When Mn3C (Pnma) is calculated with r2SCAN meta-GGA, the bulk resistivity times mean free path along the axis where the product is largest is 21.0 ×10⁻¹⁶ Ω m² and the spin polarisation of the current is -9 %. When Sr2Pt3AgGe4 (P-4m2) is calculated with r2SCAN meta-GGA, the bulk resistivity times mean free path along the axis where the product is largest is 40.3 ×10⁻¹⁶ Ω m². When Sc4Cu2In5 (P2/m) is calculated with r2SCAN meta-GGA, the bulk resistivity times mean free path along the axis where the product is largest is 31.7 ×10⁻¹⁶ Ω m². We ran r2SCAN meta-GGA on Ca2ScIr4Ge3 (P-4m2) and found that its bulk resistivity times mean free path along the axis where the product is largest is 32.9 ×10⁻¹⁶ Ω m². When GdCu2Zn3 (P6/mmm) is calculated with r2SCAN meta-GGA, the bulk resistivity times mean free path along the axis where the product is largest is 13.6 ×10⁻¹⁶ Ω m². When La2ZnGe2 (C2/m) is calculated with r2SCAN meta-GGA, the bulk resistivity times mean free path along the axis where the product is largest is 54.5 ×10⁻¹⁶ Ω m² and the spin polarisation of the current is 8 %. When Zr3C (Immm) is calculated with r2SCAN meta-GGA, the bulk resistivity times mean free path along the axis where the product is largest is 17.8 ×10⁻¹⁶ Ω m². We ran r2SCAN meta-GGA on Rh4PtZn5 (P4/mmm) and found that its bulk resistivity times mean free path along the axis where the product is largest is 14.5 ×10⁻¹⁶ Ω m².